DFT results

* Ba2ZnP2 in Cmc21: r2SCAN meta-GGA cell volume 601.9 Å³, number of formula units Z 4, volume per atom 30.10 Å³
* Ti2IrNi in Fm-3m: DFT (PBEsol) volume of the conventional unit cell (16 atoms) 222.8 Å³
* CaNbO3 in R-3m: MACE-MPA-0 (machine-learned potential) unit cell volume (hexagonal axes) 197.5 Å³, number of formula units Z 3
* BaTiP2 in R-3m: DFT (PBEsol) unit cell volume (hexagonal axes) 260.6 Å³, number of formula units Z 3